Calculations on cubic LiNiBi (space group F$\bar{4}$3m) with r2SCAN meta-GGA yield an average volume per atom of 18 Å3/atom.